Calculated properties

According to DFT (r2SCAN), SnAu6Ti (C2/m) has a cell volume (16 atoms) of 288.2 Å³.

At the PET-OMat-S (machine-learned potential) level, TlAuCs2I6 (P4/mmm) shows a cell volume (Z = 1) of 457.1 Å³ and a volume per atom of 45.71 Å³.

According to PET-OMat-S (machine-learned potential), ordered SnS0.25Se0.5Te0.25 (P4mm) has a cell volume of 231.2 Å³ and a number of atoms in the cell of 8.

According to DFT (LDA), BIn2N3 (P3m1) has a cell volume (6 atoms) of 72.35 Å³ and a volume per atom of 12.06 Å³.

According to DFT (r2SCAN), Si2CN4 (Aea2) has a cell volume (28 atoms) of 369.6 Å³.

At the DFT-PBE level, B2 caesium bromide shows a cell volume (Z = 1) of 79.36 Å³.

According to rigid-ion Morse (force field), SnZrSrBaO6 (F-43m) has a cell volume of 566.5 Å³, a number of atoms in the cell of 40 and a volume per atom of 14.16 Å³.

According to DFT (r2SCAN), Os5V3Si (R-3) has a cell volume (hexagonal axes) of 724.1 Å³, a number of formula units Z of 6 and a volume per atom of 13.41 Å³.